At the r2SCAN+SOC level, electrons in Cu2CdGeTe4 [I-42m] (remark: The undoped crystal's own electrons and holes change the coefficient by 10 μV/K or more up to 10¹⁹ per cm³ at 300 K, up to 10¹⁹ at 600 K and up to 10²⁰ at 900 K, and the second set's often at heavier doping and lower temperature too. Those values hang on the gap, and on giving electrons and holes the same relaxation time. r2SCAN usually makes a gap too narrow. HSE06 gives these bands a gap of 0.48 eV) shows a maximum PF/τ at room temperature with a Seebeck coefficient of at least 100 μV/K in magnitude of 3.6 ×10¹⁰ W/(m K² s) and a maximum PF/τ at 600 K with a Seebeck coefficient of at least 100 μV/K in magnitude of 9.8 ×10¹⁰ W/(m K² s).

At the r2SCAN+rVV10 level, CrPTeS3 [C2/m] (at 600 K) shows a lattice contribution to the thermal conductivity along a within one grain of size 100 nm of 2.5 W/mK, a lattice thermal conductivity κ_L of an individual 100 nm crystallite along the b axis of 2.0 W/mK and a c-axis lattice thermal conductivity of a single 100 nm grain of 0.44 W/mK.

At the HSE06+SOC level, AuAsTe [No. 29] shows a σ/τ at zero doping and T = 600 K of 0.0083 ×10¹⁸ per Ω m s and a σ/τ at zero doping and T = 900 K of 0.16 ×10¹⁸ per Ω m s.

At the r2SCAN meta-GGA level, GdCuOSe [No. 129] shows an effective mass of conduction electrons within the a–b plane of 0.27 m₀ and an electron effective mass m_e* along the c direction of 0.44 m₀.

At the MS-PBEl level, neutral molybdenum on the zirconium site (site 1 of 3) in Zr3TiMoC5 [No. 8] (30-atom cell) shows an electronic density of states near the Fermi level (within about 0.4 eV) of 0.270 states/eV per atom.

At the r2SCAN meta-GGA level, ScNiSi [No. 62] shows a V_zz(Sc) of -0.82 ×10²¹ V/m², an asymmetry parameter η of the Sc EFG tensor of 0.54, an absolute value of the nuclear quadrupole coupling constant of scandium of 4.38 MHz, a highest-frequency Sc NQR line of 0.910 MHz, a V_zz(Ni) of 2.33 ×10²¹ V/m² and an asymmetry parameter η of the Ni EFG tensor of 0.81.

According to PBEsol+U, CoSnF6 [No. 148] has an electronic part of the relative permittivity (ε_el) of 2.45, a lattice contribution to the permittivity ε_latt of 3.22, a refr. index of 1.57, a birefringence magnitude of 0.013, a reflectance in the transparent region below the gap of 0.049 and an electronic polarisability of 8.55 Å³ per formula unit.

According to r2SCAN+rVV10 with HSE06 band edges, a missing tellurium atom in AgZn2InTe4 [No. 121] has a zero-phonon line (ZPL) for electron capture at q = +2 of 1.13 eV, a relaxation energy E_rel (electron capture, initial charge +2) of 1.10 eV, a mean phonon energy of the q → q − 1 electron-capture transition with q = +2 of 7 meV, a lower limit on the Huang–Rhys factor for electron capture by a center of charge +2 of 151.3 and a classical electron capture barrier for charge state +2 of 0.00 eV.

According to PET-MAD-S 1.6 (machine-learned potential), ordered Sc1.5In0.5BN3 [No. 38] (remark: without LO-TO splitting) has a highest optical phonon frequency at Γ of 1260 cm^-1.

According to r2SCAN+rVV10, NaCuZrCl6 [No. 163] has an energy above the ground-state hull of 30 meV per atom, a cohesive energy of 3.93 eV per atom and a density of 3.07 g/cm3.

At the r2SCAN+U level, Cs3Tl2NpCl9 [No. 164] shows an energy above the ground-state hull of 49 meV per atom and a density of 3.81 g/cm3.

According to r2SCAN meta-GGA, La3Al5O12 [Ia-3d] (at 600 K) has a median MFP of heat-carrying phonons of 75 nm, a median group velocity v_g of the heat carriers of 3.8 km s⁻¹ and a median τ of heat-carrying phonons of 14 ps.

According to r2SCAN+U, Fe3Sb4O6F6 [No. 160] has a shortest Sb–O bond length of 1.98 Å and a shortest Fe–F bond length of 2.07 Å.

At the r2SCAN meta-GGA level, Lu2Ni5B4 [C2/m] shows a density of 9.10 g/cm3, a ΔE vs. competing phases of 41 meV per atom, a cohesive energy of 5.68 eV per atom and a density of states at the Fermi energy of 0.41 per eV per atom.

According to r2SCAN meta-GGA, Fe7Ge [No. 139] has a Fe–Fe nearest-neighbor distance of 2.49 Å and a shortest Fe–Ge bond length of 2.49 Å.

According to r2SCAN+U, Cu2Mn2O7 [No. 15] has a shortest Mn–O bond length of 1.64 Å and a shortest Cu–O bond length of 1.89 Å.

At the r2SCAN+U+rVV10 and HSE06 level, NiTa2F12 [No. 2] shows a frequency ω of the strongest infrared-active mode of 558 cm^-1, an integrated molar absorption coefficient of the strongest IR band of 957 km/mol, an IR intensity summed over all modes of 4172 km/mol and a highest infrared-active longitudinal optical mode frequency of 744 cm^-1.

According to r2SCAN+U+rVV10, Cu3SiO4 [No. 85] has a heat of formation of -1.45 eV per atom.

According to r2SCAN meta-GGA, SrCu2Ga5 [No. 71] has a Sr 4d partial density of states at the Fermi level per eV per Sr atom of 0.26, a Cu 3d partial density of states at the Fermi level per eV per Cu atom of 0.097, a Ga 4s partial density of states at the Fermi level per eV per Ga atom of 0.077 and a Ga 4p partial density of states at the Fermi level per eV per Ga atom of 0.24.

According to r2SCAN meta-GGA, Cr4AlC2P [P-6m2] has a worst-axis ρ_0λ of 42.6 ×10⁻¹⁶ Ω m².

According to r2SCAN+rVV10, Li2HgBr4 [I-4] has a one-dimensional rms displacement of Li atoms at 0 K of 0.099 Å, a one-dimensional rms displacement of Hg atoms at 0 K of 0.051 Å and a one-dimensional rms displacement of Br atoms at 0 K of 0.058 Å.

At the DFT (PBEsol) level, a (11-20)-oriented surface of Pd2Te3 [No. 148] (10.6 Å film) shows a specific surface energy of 0.49 J/m².

At the r2SCAN meta-GGA level, a (100)-oriented surface of TaVO5 [No. 14] (O termination above V and 2 O, from the bulk band edges) shows a surface electron affinity χ of 6.20 eV.

According to r2SCAN meta-GGA, Gd5As2O10I [C2/m] (at 300 K) has a lattice contribution to the thermal conductivity along a within one grain of size 100 nm of 2.1 W/mK, a lattice thermal conductivity κ_L of an individual 100 nm crystallite along the b axis of 2.6 W/mK and a c-axis lattice thermal conductivity of a single 100 nm grain of 1.4 W/mK.